formula & symmetry & system & theory & volume [Å³ per atom] \\
\hline
ZrCu2Se2S & C2/m & - & r²SCAN & 20.5 \\
Ca5Ni2 & C2/c & - & r²SCAN & 28.7 \\
Li7O2Cl3 & I4/mmm & - & r²SCAN & 12.4 \\
ScZrPd & P4mm & - & r²SCAN & 19.9 \\
Ni3Sm5C & Cmcm & - & r²SCAN & 21.8 \\
Cu2Mo2O7 & P-1 & - & r²SCAN & 12.2 \\
KGeO2H & Cmcm & - & vdW-DF-cx & 16.3 \\
ZrHfSi2O8 & P422 & - & r²SCAN & 9.6 \\
PuFeHgO6 & P-31c & - & r2SCAN+U & 13.3 \\
NbFePt14 & P4/mmm & - & r²SCAN & 15.2 \\
PtRh5Fe2 & I4/mmm & biaxial ε∥ = +3%, (001) plane & PBEsol & 13.8 \\
PdLaSb2 & P4/nmm & - & r²SCAN & 26.0 \\